First-principles data

1. anti-rutile Ti2N, +0.8% uniaxial strain parallel to [110]: PBEsol mean strain normal to the load axis -0.153 %
2. tetragonal TiBrF3 (P4/mmm): HSE06 calculated direct band gap 1.04 eV
3. monoclinic Fe2(OH)2F4·3H2O (C2): r2SCAN+U+rVV10 cell volume per atom 9 Å^3/atom
4. monoclinic TiO(SO4) (Cc): r2SCAN+D4 formation energy per atom -2.2 eV/atom [observed: TiO(SO4) (phase not stated): formation enthalpy = -1637 kJ/mol (298 K)]
5. monoclinic Zn2FeO3 (zinc iron oxide) (P2_1): r2SCAN+U cell volume per atom 12 Å^3/atom
6. tetragonal KNi2S2 (potassium nickel sulfide) (I4/mmm): PBEsol+DMFT at 600 K with a fixed double counting proportion of states on the magnetic ions at the poorer edge of the DMFT band gap, defined as 0 if the gap is absent or set by a broad band 0.0 %
7. tetragonal Eu2FeN2H2 (I4/mmm): r²SCAN calculated band gap 0.0 eV
8. tetragonal LiBeAs (lithium beryllium arsenide) (P4/nmm): rSCAN calculated Eg (direct) 1.728 eV
9. BN (P-6m2), sheet, 1 layer: LDA energy of cleavage 0.2 J m⁻²
10. orthorhombic AuF3 (gold fluoride) (P2_12_12_1): r2SCAN+rVV10 cell volume per atom 14 Å^3/atom
11. Cs12Zr6AsF33 (P1): r²SCAN calculated band gap 2.0 eV
12. RbCu2VS4 (Ama2): r²SCAN formation energy per atom -1.0 eV/atom
13. orthorhombic FeScTiS4 (iron scandium titanium sulfide) (Imma): r²SCAN formation energy per atom -1.5 eV/atom
14. Li2ThO3 (Cmmm): HSE06 calculated band gap 5.0 eV
15. trigonal CaPb2S3 (calcium lead sulfide) (P-3m1): r²SCAN static dielectric constant 51
16. monoclinic SmBi(PO4)2 (P2_1): r²SCAN formation energy per atom -2.7 eV/atom